Crystal, Symmetry, Method, Result
beta-Sn, I4₁/amd, r2SCAN, volume of the unit cell (4 atoms) 110.4 Å³
SnLu₂Cl₂, P3̄m1, optB88-vdW, conventional cell volume 134.4 Å³; number of atoms in the cell 5
HfZr2PdNi3Sb4, Pm, PBEsol, volume of the unit cell (Z = 1) 207.2 Å³
hcp Fe, -, PBE, cell volume (2 atoms) 20.56 Å³
CaSe₂, I4/mmm, PET-OMAD-S+D3(BJ) (machine-learned potential), unit cell volume (6 atoms) 140.0 Å³
PbMg₂GeP₄, I4̄, PBEsol, unit cell volume (16 atoms) 384.4 Å³
Ni₉Pt₂Co, P3̄m1, PBEsol, volume of the unit cell 135.4 Å³; number of atoms in the cell 12
Ba2CuH6, I4/mmm, LDA, unit cell volume (Z = 2) 224.0 Å³
AlLuO3, P3m1, MACE-MPA-0 (machine-learned potential), volume of the conventional unit cell (Z = 1) 61.83 Å³
LaB5P, P4mm, PBE, unit cell volume (Z = 1) 85.12 Å³; volume per atom 12.16 Å³
MnCu₂Cs₃Cl₈, P2₁/m, r2SCAN+U+rVV10, volume of the unit cell 808.9 Å³; number of atoms in the cell 28; volume per atom 28.89 Å³
MoO₂, Fm3̄m, PET-OMat-S (machine-learned potential), volume of the conventional unit cell (Z = 4) 124.6 Å³
SrCaZrVO6, Pmmm, CHGNet 0.3.0 (machine-learned potential), unit cell volume 131.3 Å³; number of atoms in the cell 10
Pd₈Ni₂Mg, P1̄, r2SCAN, cell volume (Z = 1) 158.6 Å³
Zr3Si3N8, R-3m, PBE, volume of the unit cell (hexagonal axes) 470.5 Å³; number of atoms in the cell 42
Ge2SbInS5, P3m1, rev-vdW-DF2, unit cell volume 196.4 Å³; number of atoms in the cell 9
antifluorite Mg₂Ge, Fm3̄m, MS2, cell volume V 258.9 Å³; number of formula units Z 4; volume per atom 21.58 Å³
Ag₂Ba₂SbP, P6̄m2, r2SCAN+rVV10, unit cell volume 171.1 Å³; number of formula units Z 1
Mg3SnTe4, R-3m, PBEsol, cell volume (hexagonal axes) 652.9 Å³; number of formula units Z 3
C5H4N2O3S2, P-1, r2SCAN+D3(BJ), unit-cell volume (32 atoms) 345.1 Å³
Sn₂Ni₃Sm, P6/mmm, PBE, unit cell volume 325.8 Å³; number of atoms in the cell 18; volume per atom 18.10 Å³
Mo₃VZr₂N₆, P312, r2SCAN+SOC, unit cell volume (Z = 1) 125.9 Å³
Ta₄B₃, Pmmn, r2SCAN, unit cell volume 341.9 Å³; number of formula units Z 4
GaIn₃Sb₄, P4̄3m, r2SCAN, volume of the unit cell (8 atoms) 268.6 Å³; volume per atom 33.57 Å³